We ran r2SCAN with spin–orbit coupling on holes in Cu2HgSnTe3Se (Cm) (remark: The undoped crystal's own electrons and holes change the coefficient by 10 μV/K or more up to 10²⁰ per cm³ at 300 K, up to 10²⁰ at 600 K and up to 10²⁰ at 900 K, and the second set's often at heavier doping and lower temperature too. Those values, of which some even have their sign reversed, hang on the overlap, and on giving electrons and holes the same relaxation time. r2SCAN can close a real gap. HSE06 gives these bands a gap of 0.15 eV) and found that its highest power factor normalised by the relaxation time at 300 K is 6.0 ×10¹⁰ W/(m K² s), its highest power factor normalised by the relaxation time at 600 K is 22 ×10¹⁰ W/(m K² s) and its highest power factor normalised by the relaxation time at 900 K is 39 ×10¹⁰ W/(m K² s).

We ran r2SCAN on monoclinic Zr₂Rh₂Ga₃ (C2/m, monoclinic) and found that its cell volume per atom is 16.8 Å3/atom.

When trigonal W₂VCo₂Si₄ (P3m1, trigonal) is calculated with TASK, the near-Fermi-level density of states (DOS, window half-width ≈ 0.2 eV) is 0.239 states/eV per atom.

When cubic scandium trialuminide (110)/bcc tantalum(110) is calculated with r2SCAN+rVV10, the work of separation W_sep is 3.49 J/m2, the shortest film–substrate distance is 2.61 angstrom and the work function difference (film minus the substrate) is -0.844 eV.

When MgTe (F-43m) is calculated with r2SCAN+rVV10, quasi-harmonic to first order, the r2SCAN-calculated average linear thermal expansivity at T = 300 K is 5.2 ppm/°C, the linear thermal expansivity α averaged from 300 K to 1000 K using the r2SCAN meta-GGA is 5.9 ppm/°C, the average Grüneisen parameter at 300 K (r2SCAN) is 0.52 and the constant-volume thermal pressure coefficient at 300 K from the r2SCAN functional is 0.60 MPa/K.

When tetragonal ZrTiIr₄Cu₂ (P4/mmm, tetragonal) (external pressure of 2 GPa) is calculated with SevenNet-l3i5 (machine-learned potential) (remark: doubtful: it relaxed to a cell whose proportions differ from the given one's by over 8%), the cell volume per atom is 14.8 Å3/atom.

When triclinic Gd₈Ga₇BO₂₄ (P1̄, triclinic) is calculated with r2SCAN, the incompressibility is 146 GPa.

We ran HSE06 on the (011) surface of CaAl2Se2S2 (Cccm) (ending in SeS over Al, from the bulk band edges) and found that its E_vac − E_VBM is 7.10 eV.

When Ni2Al (I4/mcm) (at 8 GPa) is calculated with HSE06, the wavenumber of the lowest-lying optical phonon at the Brillouin zone centre (negative if imaginary) is -47.57 1/cm.

We ran PBEsol on tetragonal Ir₄Ga (I4/mmm, tetragonal) and found that its mass density is 19.92 g/cm3, its energy above the lowest-energy combination of other phases is 68 meV atom⁻¹ and its N(E_F) is 0.67 per eV per atom.

We ran r2SCAN+rVV10 on GdTa6Cl18 (R-3) and found that its E_above_hull is 0.0 meV atom⁻¹, its crystal binding energy relative to isolated atoms is 4.89 eV/atom, its mass density is 5.00 g/cm3 and its ΔE_f with SOC is -1.769 eV/atom.

When MgAgAs-type ErPdSb (at a temperature of 300 K) is calculated with r2SCAN, the frequency at which the normalised accumulated lattice thermal conductivity reaches 50% is 59 1/cm and the frequency at which the normalised accumulated lattice thermal conductivity reaches 90% is 119 1/cm.